Task: estimate the MACE-MPA-0 (machine-learned potential) result for tetragonal Co5CuGa4(101) surface (P4/mmm, No. 123) (11.1 Å thick layer).
Answer: surface energy 2.08 J/m2

Task: estimate the r²SCAN result for tetragonal Ta4NiGa(110) surface (P4/nbm, No. 125) (spin polarisation off).
Answer: surface energy 2.86 J/m2

Q: What does r²SCAN give for orthorhombic La2Fe2S5(100) surface (Cmc2_1, No. 36) (outermost layer La2Fe2S5, subsurface La2Fe2S5)?
A: The surface energy is 0.95 J/m2.

Task: estimate the r2SCAN+rVV10 result for the (310) surface of Nb5SiSb2 (I4/mcm).
Answer: surface energy 2.03 J/m2

Q: What does HISS give for cubic MgTi4O8(001) surface (F-43m, No. 216) (12.6 Å thick layer) (remark: doubtful: it includes the strain energy of another functional's geometry)?
A: The surface energy is 0.62 J/m2.

Q: What does r²SCAN give for the (101) surface of Ti3SbN (Imma)?
A: The surface energy is 1.43 J/m2.

Task: estimate the r²SCAN result for monoclinic Pr2Rh2Cu(101) surface (C2/c, No. 15).
Answer: surface energy 1.13 J/m2

Task: estimate the r²SCAN result for tetragonal Cu2Al(110) surface (I4/mmm, No. 139).
Answer: surface energy 1.28 J/m2

Q: What does r2SCAN+rVV10 give for rhombohedral Cd4ZnTe5(11-23) surface (R3m, No. 160)?
A: The surface energy is 0.44 J/m2.

Q: What does r²SCAN give for rhombohedral La3Cu3BiSb3(32-51) surface (R3c, No. 161) (remark: may be polar)?
A: The surface energy is 1.03 J/m2.

Task: estimate the r2SCAN+rVV10 result for the (031) surface of HBO (Pmmn) (remark: perhaps lowered by a distortion).
Answer: surface energy 0.15 J/m2

Q: What does BLYP give for orthorhombic MgAg2TeSe4(110) surface (Imma, No. 74) (5.6 Å thick layer) (remark: doubtful: it includes the strain energy of another functional's geometry)?
A: The surface energy is 0.02 J/m2.

Q: What does r²SCAN give for cubic Zn2Co3IrS8(210) surface (P4_332, No. 212) (spin polarisation off)?
A: The surface energy is 1.18 J/m2.

Q: What does r²SCAN give for L12 triiron aluminide(100) surface?
A: The surface energy is 2.35 J/m2.

Task: estimate the r2SCAN+rVV10 result for orthorhombic Ba2ZnAs2(011) surface (Ibam, No. 72) (outermost layer As, subsurface Ba).
Answer: surface energy 0.68 J/m2

Q: What does r²SCAN give for monoclinic Ca5P8(10-1) surface (C2/m, No. 12) (outermost layer P, subsurface P and Ca5P4)?
A: The surface energy is 0.66 J/m2.

Q: What does r²SCAN give for rhombohedral La2Ru5Ga2(0001) surface (R-3m, No. 166)?
A: The surface energy is 1.49 J/m2.

Task: estimate the r²SCAN result for the (10-1) surface of NbO2 (P21/c) (ending in O over O and Nb).
Answer: surface energy 1.22 J/m2

Task: estimate the r²SCAN result for the (0001) surface of Ba8Ta7O24 (P3m1).
Answer: surface energy 0.54 J/m2

Task: estimate the r²SCAN result for monoclinic La3Au4Al2(001) surface (C2/m, No. 12) (outermost layer Au, subsurface Al).
Answer: surface energy 0.90 J/m2

Task: estimate the r²SCAN result for orthorhombic BaBi2O6(010) surface (Fddd, No. 70) (outermost layer BaBi2O6, subsurface BaBi2O6).
Answer: surface energy 0.75 J/m2

Q: What does r2SCAN+rVV10 give for monoclinic InAsTe3(001) surface (P2_1/c, No. 14)?
A: The surface energy is 0.15 J/m2.

Task: estimate the r²SCAN result for tetragonal La2Ir3PtAl4(112) surface (P-4m2, No. 115) (outermost layer IrAl, subsurface La2IrPtAl2).
Answer: surface energy 1.40 J/m2

Task: estimate the r2SCAN+rVV10 result for the (01-12) surface of K3SbSe4 (R3c).
Answer: surface energy 0.38 J/m2